DFT results

We ran r²SCAN+U, scaled to measurement on PbCdBr4 (P2_12_12_1) and found that its Mn²⁺ luminescence energy from r2SCAN+U is 2.29 eV.
We ran r²SCAN+U, scaled to measurement on Ca2Ti3O8 (C2/m) and found that its Mn²⁺ luminescence energy from r2SCAN+U is 1.80 eV.